First-principles data

When the orthorhombic Sc2SbSe(001) surface [Pnma, no. 62] (t_film = 13.4 Å) is calculated with r²SCAN, the density of states within about 0.2 eV of the Fermi energy is 0.843 states/eV per atom.
We ran r²SCAN on monoclinic Mo2H [C2/m, no. 12] and found that its density of states within about 0.2 eV of the Fermi energy is 0.676 states/eV per atom, its average vF is 5.271 10⁵ m/s, its Drude ħω_p (rms average over x, y and z) is 7.230 eV and its orientationally averaged ρλ figure of merit is 5.750 10⁻¹⁶ Ω m².
We ran HSE12s on the tetragonal MoTaN(110) surface [P4/nmm, no. 129] (t_film = 6.5 Å) and found that its density of states within about 0.2 eV of the Fermi energy is 0.366 states/eV per atom.
When In3Al2P2Sb3 [R3m] (on the lattice of Ga3Al2P2Sb3) is calculated with r²SCAN, the density of states within about 0.2 eV of the Fermi energy is 0.093 states/eV per atom.